Computed values

Crystal	Symmetry	Functional	Mean distance from the P site to its 6 nearest neighbours [Å]
AlPO4	P2/c	r2SCAN meta-GGA	1.713